Simulation summary

[r2SCAN with independent particles and r2SCAN's gap, where absorption reaches 1 per μm] chalcopyrite MgSnP2: photon energy at which the absorption coefficient reaches 1 μm⁻¹ = 1.87 eV
[r2SCAN+rVV10] BeBP3O10 [P21]: enthalpy of formation = -2.46 eV/atom
[r2SCAN+rVV10] caesium dimolybdate (Cs2Mo2O7) [P21/c, monoclinic]: theoretical density = 5.15 g/cc, E_compound − E_competing phases = 11 meV per atom, cohesive energy of the solid = 5.32 eV/atom
[r2SCAN meta-GGA] SrCa2MoO6 [P-1]: theoretical density = 4.12 g/cc, E_compound − E_competing phases = 55 meV per atom, cohesive energy of the solid = 5.76 eV/atom
[GGA-PBEsol] gamma-titanium aluminide: wavenumber of the lowest-lying optical phonon at the Brillouin zone centre (negative if imaginary) = 270.4 1/cm, basal-plane resistivity due to electron-phonon scattering at 300 K = 16.73 micro-ohm cm, phonon-limited resistivity along the c axis at 300 K = 31.45 micro-ohm cm, electron-phonon coupling constant λ = 0.439, electronic mean free path ℓ at 300 K = 5.098 nm [measured: TiAl (phase not stated): resistivity 48.5 μΩ cm (fused sample)]
[r2SCAN+rVV10] NaLiBa2Bi2 [P-6m2, hexagonal]: theoretical density = 5.77 g/cc, E_compound − E_competing phases = 35 meV per atom, cohesive energy of the solid = 3.02 eV/atom
[PET-OMAD-S (machine-learned potential)] MgHgSeTe [R3m, rhombohedral]: Voigt–Reuss–Hill shear modulus = 10.52 GPa, Hill-averaged Young's modulus = 29.06 GPa, C11 = 62.09 GPa, C12 = 36.71 GPa, C13 = 28.06 GPa, C33 = 57.22 GPa
[PET-OMAD-S (machine-learned potential)] Si3GeO8 [Immm, orthorhombic]: speed of sound (shear waves, polycrystal) = 6.224 km s⁻¹, Θ_D (elastic) = 1015 K
[r2SCAN meta-GGA] LiNb2B6H2 [Amm2], no spin: theoretical density = 4.23 g/cc, cohesive energy of the solid = 5.60 eV/atom, density of states at the Fermi level = 0.29 per eV per atom
[MACE-MPA-0 (machine-learned potential)] Pb6S5Te [P3m1, trigonal]: mean atomic volume = 35.9 Å³/atom
[MEAM (force field)] NiTi2 [P-3m1]: wavenumber of the lowest-lying optical phonon at the Brillouin zone centre (negative if imaginary) = 38.38 1/cm
[GGA-PBEsol] Li2Zn2AsP [P-4m2, tetragonal], 1/1 SL: orientationally averaged effective hole mass (harmonic average) = 0.184 m0, Voigt–Reuss–Hill shear modulus = 49.14 GPa, Hill-averaged Young's modulus = 117.8 GPa, ν_H = 0.199, longitudinal sound velocity v_l (polycrystalline) = 5.504 km s⁻¹, speed of sound (shear waves, polycrystal) = 3.375 km s⁻¹